crystal	space group	system	theory	remark	result
hexagonal lanthanum oxide	-	vacancy-mediated germanium diffusion on the lanthanum sublattice, 2- charge state	hybrid DFT (HSE06)	The lowest form's or the saddle's largest moves, in the smaller cell and then in HSE06, add up to over 0.8 Å, so HSE06's value is less sure; this method missed its lab check	barrier height for (0 0 1) in-plane migration 1.91 eV
GaN (gallium nitride)	-	Bᵢ diffusion, 3+ charge state	CCSD(T) embedded in RPA+	this method missed its lab check	barrier height for (0 0 1) in-plane migration 1.31 eV
rhombohedral yttrium oxyfluoride	-	Sᵢ diffusion, 2+ charge state	hybrid DFT (HSE06)	In r2SCAN a form with the displaced host atom further from the guest, or the host further rearranged, lies up to 0.6 eV below the lowest compact form; In r2SCAN the search met a form with two or more host atoms on other elements' sites, 2.3 eV under the path's top	migration energy for two-dimensional diffusion in the (0 0 1) plane 1.55 eV
ZnTe	F-43m	C migration by the interstitial mechanism, zinc-blende, charge 0	DFT (r2SCAN)	-	migration barrier for 3D percolation 0.93 eV
ordered crystalline IGZO	-	Pᵢ diffusion, 5+ charge state	hybrid DFT (HSE06)	In r2SCAN a form with the displaced host atom further from the guest, or the host further rearranged, lies up to 0.3 eV below the lowest compact form	barrier to migration in the [0 1 0] direction 2.49 eV
rutile titanium dioxide	-	migration of the oxygen vacancy, 2+ charge state	DFT (r2SCAN)	not checked against measurements	activation energy for one nearest-neighbor hop (2.54 Å) 0.76 eV
β-gallium oxide	-	Cᵢ diffusion, 4+ charge state	DFT (r2SCAN)	this method missed its lab check	ΔE_m ([0 1 0] direction) 1.43 eV
zinc-blende boron nitride	-	Zrᵢ diffusion, 2+ charge state	hybrid DFT (HSE06)	this method missed its lab check	migration energy E_m for 3D transport 3.70 eV